Computed values

## La2HfZrP4 (lanthanum hafnium zirconium phosphide) (space group P2/m)
r2SCAN results
DOS(EF): 0.38 per eV per atom

## SrAu4In2Al (space group R-3m)
r2SCAN results
calculated band-gap energy (incl. SOC): 0.00 eV

## BaSr2In2O6 (barium strontium indium oxide) (space group I4/mmm)
r2SCAN results
density ρ: 5.84 g/cm3

## Ta-W-Fe compound Ta3W2Fe (space group P4/mmm), neutral W vacancy (V_W), 24-site supercell, all Δμ = 0 relative to the elemental phases
MS-B86bl results
remark: doubtful: it includes the strain energy of another functional's geometry
ΔEf: 3.11 eV

## Ti-Bi compound Ti3Bi (space group P63/mmc)
HSE06 results
calculated band gap: 0.00 eV
experimental value: Ti3Bi (phase not stated): band gap = 0 eV (a metal, no gap)

## Ag2ZnSiSe4 (space group I-4)
r2SCAN results
shear modulus μ: 16 GPa
Young modulus: 44 GPa

## BaAgInTe3 (barium silver indium telluride) (space group P21/m)
r²SCAN+rVV10 results
hull distance: 63 meV per atom
cohesive energy of the solid: 3.47 eV per atom
density ρ: 6.36 g/cm3
SOC-corrected formation energy: -0.876 eV per atom

## Li2EuSiO4 (space group P3121)
r2SCAN results
bandgap pressure coefficient αP: -10.5 meV/GPa
calculated hydrostatic deformation potential of the gap (dE_g/dlnV): 1.03 eV
calculated direct band gap deformation potential ∂Eg,dir/∂ln V: 1.03 eV
log-log slope of magnetic moment versus volume: 0.01
bulk modulus: 97.4 GPa

## RbLiNpBr5 (space group C2/c)
r²SCAN+rVV10 results
magnetic moment: 0.00 μB per atom

## C8H4N2O2 (space group P21/c)
r²SCAN+rVV10 results
average on-site IFC (C): 809 N/m
average on-site IFC (H): 229 N/m
average on-site IFC (O): 492 N/m
average on-site IFC (N): 611 N/m

## SrSF6 (space group C2/m)
HSE06 results
calculated band gap: 5.35 eV

## K2USb2Se6 (space group C2/m)
r²SCAN+rVV10 results
⟨q_Bader⟩(K): 0.81 e
⟨q_Bader⟩(U): 1.97 e
⟨q_Bader⟩(Sb): 1.08 e
⟨q_Bader⟩(Se): -0.96 e

## C16H11Cl4CsO6 (space group P-1), p-type transport
HSE06 with spin–orbit coupling results
remark: The holes are so heavy that they may hop rather than move in bands, which the calculation assumes
thermopower at 600 K for a doping level of 1e+18 cm⁻³: 749 uV/K
thermopower at 600 K for a doping level of 1e+19 cm⁻³: 550 uV/K
thermopower at 600 K for a doping level of 1e+20 cm⁻³: 351 uV/K
thermopower at 600 K for a doping level of 1e+21 cm⁻³: 144 uV/K

## CeAm3As4 (cerium americium arsenide) (space group Cmmm)
r²SCAN+rVV10 results
magnetic moment on the cerium atom: 0.08 μ_B

## Al2O3 (aluminum oxide) (space group R-3c), Sb_i migration, corundum, singly negative
r2SCAN results
remark: In r2SCAN a form with the displaced host atom further from the guest, or the host further rearranged, lies up to 0.2 eV below the lowest compact form
migration barrier for 3D percolation: 1.07 eV

## Sr3In2P4 (strontium indium phosphide) (space group Pnnm)
r2SCAN results
magnetic moment: 0.00 μB per atom

## GaTaO4 (gallium tantalum oxide) (space group C2/m)
r2SCAN results
average Bader volume of Ga: 7.2 Å³
average Bader volume of Ta: 9.6 Å³
average Bader volume of O: 14.2 Å³

## CH8BeF4LiNO (space group P21/c)
r²SCAN+rVV10 shifted to the HSE06 gap results
n(0): 1.40
high-frequency dielectric constant ε∞: 1.96
index of refraction n for 589 nm light: 1.41
Δn(λ → ∞): 0.008
birefringence at a wavelength of 589 nm: 0.008
V-number: 100

## Cu3TaTeSe3 (space group R3m)
r2SCAN results
peak electromechanical coupling k² of the shear thickness mode: 1.0 %
maximum effective transverse piezoelectric coefficient e31,f: 0.16 C/m²
maximum energy harvesting figure of merit: 0.38 GPa

## Ca2Pd3AuAs4 (space group P-4m2)
r2SCAN results
worst-axis resistivity scaling figure of merit ρ0 × λ: 39.8 ×10⁻¹⁶ Ω m²

## BiMgVO5 (bismuth magnesium vanadium oxide) (space group P21/c), Bi vacancy (Vac_Bi), under the most favorable growth conditions for the defect
r²SCAN with HSE06 band edges results
remark: further charges may be stable
E_form (EF at midgap): 3.45 eV

## RbLiSO4 (space group P21/c)
r2SCAN results
maximum phonon frequency: 1217 cm⁻¹
highest long-wavelength LO phonon frequency ωLO: 1217 cm⁻¹
average phonon frequency: 450 cm⁻¹
Debye characteristic temperature from the first moment of the phonon spectrum: 864 K
largest phonon band gap: 350 cm⁻¹
zero-point energy correction: 83.8 meV per atom

## CaFeOSe (space group Pnma), (0 1 3) surface plane, outermost layer O, subsurface Fe
r2SCAN results
sphere-integrated magnetic moment of the topmost iron atoms: 3.03 μ_B

## CaMg14VO16 (calcium magnesium vanadium oxide) (space group Pmmm)
r²SCAN+U results
electron effective mass: 0.37 m_e